Crystal	Space group	Theory	Result
CuSb2	Pnnm	DFT (r2SCAN)	unit cell volume 138.8 Å³; number of formula units Z 2
3C-SiC	-	PET-MAD-S 1.6+D3(BJ) (machine-learned potential)	volume of the conventional unit cell 81.86 Å³; number of atoms in the cell 8